DFT results

At the HSE06 level, Tl2MnI2Br2 [C2/m] shows a highest Mn on-site moment magnitude within atom-centered spheres of 4.51 μ_B. According to r²SCAN, In2ZnPd2 [P-3m1] has a Drude plasma frequency of 6.52 eV, a root-mean-square Fermi velocity of 10.1 ×10⁵ m/s, a λ × ρ0 of 11.9 ×10⁻¹⁶ Ω m², a lowest plasma frequency ωp of 5.90 eV, a Drude plasma energy (maximum over directions) of 6.81 eV and a best-axis ρλ of 11.1 ×10⁻¹⁶ Ω m². According to r²SCAN, Ti12Al3Sb [Pmmm] has a number of 5p electrons per antimony atom in filled states of 3.8 and an occupied Sb 5p band centre relative to EF of -4.06 eV. According to r2SCAN+rVV10, BaSrCdSb2 [Cmc21] has an electron effective mass m* of 0.30 mₑ. At the r²SCAN level, Ta4CN3 [Cmm2] shows a D(E) averaged from about 0.2 eV below to about 0.2 eV above EF of 0.410 states/eV per atom. According to r2SCAN+U, CrTaO4 [Pbcn] has an energy above the convex hull of 83 meV atom⁻¹, a density of 7.62 g/cm3 and a DFT+SOC formation energy of -2.789 eV atom⁻¹. According to r2SCAN+rVV10 with HSE06 band edges, H in an interstitial position in LaSb3Te6 [P2_1/m] (growth conditions most conducive to defect formation) has a charge-state +1 formation energy (EF at the VB maximum) of 1.24 eV and a charge-state -1 formation energy (EF at the VB maximum) of 2.03 eV. According to PET-OMat-S (machine-learned potential), Ag2Mn3Ir [Pm] (remark: doubtful) has a V/N of 15.8 A^3/atom. According to LDA, Si2H2Cl4 [P21/c] (on the lattice of Ge2H2Cl4) (remark: doubtful) has a mh* (harmonic average over directions) of 3.362 mₑ. At the r²SCAN level, Be3CdSeTe3 [Amm2] shows a density of 5.168 g/cm3, a mean nearest-neighbour (NN) spacing of 2.398 Å, a lattice parameter a of 4.070 Å, a b lattice parameter of 8.149 Å, a c of 11.65 Å and an average of the 4 shortest interatomic distances from the Be site of 2.449 Å. According to r2SCAN+U+rVV10, CsTlCo2Br8 [P-1] has an abs(m_spin) on Co (SOC) of 2.77 μ_B and an abs(m_spin) on Br (SOC) of 0.15 μ_B. At the r²SCAN level, a (10-10)-oriented surface of Sc2MgN [P6_3/mmc] (8.3 Å thick film) shows a WF of 3.11 eV. At the r²SCAN level, Nb5Se8 [P6_3/mmc] shows a net spin moment of 0.11 μB per atom. At the r2SCAN+rVV10 shifted to the HSE06 gap level, C22H28N2O2S2 [C2] shows a n(589 nm) at 29° from the a axis of 1.65, a refractive index nb at 589 nm of 1.74 and a refractive index at 589 nm at 30° to the c axis of 1.84. According to r2SCAN+rVV10, Zn3CoTe5 [P63/mmc] has a density of 6.25 g/cm3, a decomposition energy (negative if stable) of 250 meV atom⁻¹, an E_coh of 2.68 eV atom⁻¹ and a N(EF) of 0.47 per eV per atom. According to r²SCAN, Ga3Pd5Ba2 [Ibam] has a minimum Pd–Ga interatomic distance of 2.53 Å and a minimum Ba–Pd interatomic distance of 3.27 Å. At the r²SCAN level, Na replacing Zn paired with Na replacing Zn in zinc-blende ZnS [F-43m] shows a pairing energy (positive means attraction) for (Na_{Zn}-Na_{Zn})[−2] from Na_{Zn}[−1] + Na_{Zn}[−1] of -0.49 eV. According to r²SCAN, La3Co7Zn2 [R-3m] has a max. atomic-sphere spin moment ms of 1.74 μ_B. At the SCAN level, AlCoMn2 [F-43m] shows a calculated occupied-unoccupied gap of 0.000 eV. According to r²SCAN, MgCuZn3 [Cmcm] (remark: elastically unstable) has a density of 6.14 g/cm3. According to r2SCAN+rVV10, C10H6F3LiN6 [P-1] has a number of 2p electrons per carbon atom in filled states of 2.4, a barycentre of the filled part of the C 2p band referenced to the valence band edge Ev of -4.94 eV, a number of 2p electrons per nitrogen atom in filled states of 3.6, a barycentre of the filled part of the N 2p band referenced to the valence band edge Ev of -3.06 eV, a number of 1s electrons per hydrogen atom in filled states of 0.6 and a barycentre of the filled part of the H 1s band referenced to the valence band edge Ev of -5.04 eV. According to HSE06, TaFeSe3 [Cmc2_1] has a calculated band-gap energy of 0.08 eV. At the r²SCAN level, HfZnAl [Imma] shows an E_f of -0.44 eV atom⁻¹. According to r2SCAN+rVV10, amorphous Si75C25 at 2.384 g/cm³ (remark: a learned potential made the glass) has a tensile modulus of 140.759 GPa, an average bond length of 2.154 Å, a formation energy E_f of 0.274 eV atom⁻¹ and a P of -4.550 GPa.